DFT results

Compound  Space group  Theory  ε_1 at 633 nm  Imaginary part of the dielectric function at 633 nm
Ga5Zn5Ag2  C2/m  DFT (r2SCAN)  -36  31